DFT results

BrF<sub>2</sub> [C2]
functional: r2SCAN+rVV10
unit-cell volume (12 atoms): 230.5 Å³
volume per atom: 19.21 Å³

Cd<sub>3</sub>BiPAs<sub>2</sub> [P-6m2]
functional: PET-OMat-S (machine-learned potential)
volume of the conventional unit cell: 219.0 Å³
number of formula units Z: 1
volume per atom: 31.29 Å³

ScIr<sub>2</sub>BeB [I4mm]
functional: r2SCAN meta-GGA
unit cell volume: 130.9 Å³
number of atoms in the cell: 10

BaCuGaP2 [I-4m2]
functional: DFT (PBE)
cell volume: 209.1 Å³
number of formula units Z: 2
volume per atom: 20.91 Å³

C15 ZrZn<sub>2</sub>
functional: MS2
volume of the conventional unit cell (24 atoms): 388.1 Å³

Sr3Al2Si2 [Immm]
functional: r2SCAN meta-GGA
volume of the conventional unit cell (Z = 2): 391.4 Å³

CuGa<sub>7</sub> [Fm-3m]
functional: PET-OMat-S (machine-learned potential)
cell volume (Z = 4): 559.2 Å³

Ca<sub>3</sub>Al<sub>2</sub>TiSi<sub>3</sub>O<sub>13</sub>F<sub>2</sub> [Cc]
functional: r2SCAN meta-GGA
cell volume: 1061 Å³
number of atoms in the cell: 96

Hf<sub>3</sub>ZrO<sub>8</sub> [Amm2]
functional: r2SCAN meta-GGA
volume of the conventional unit cell (24 atoms): 264.6 Å³

B<sub>3</sub>N<sub>2</sub>Sb [I-4m2]
functional: DFT (PBEsol)
volume of the conventional unit cell: 116.9 Å³
number of formula units Z: 2

Pb3B4O6F6 [P1]
functional: DFT (PBEsol)
volume of the conventional unit cell (19 atoms): 232.6 Å³
volume per atom: 12.24 Å³

BaSrHfS<sub>4</sub> [P2<sub>1</sub>/m]
functional: r2SCAN meta-GGA
unit cell volume (14 atoms): 409.9 Å³

Cd<sub>3</sub>S<sub>2</sub>Te [Cmc2<sub>1</sub>]
functional: r2SCAN-L
conventional cell volume (24 atoms): 684.9 Å³

Cd<sub>3</sub>HgTe<sub>4</sub> [Pm-3m]
functional: r2SCAN meta-GGA
cell volume: 225.4 Å³
number of atoms in the cell: 8

URh6Si4 (uranium rhodium silicide) [P-6m2, hexagonal]
functional: r2SCAN meta-GGA
unit cell volume (11 atoms): 159.1 Å³
volume per atom: 14.46 Å³

Ta<sub>2</sub>NbC<sub>3</sub> [P-3m1]
functional: DFT-LDA
unit cell volume: 64.37 Å³
number of atoms in the cell: 6
volume per atom: 10.73 Å³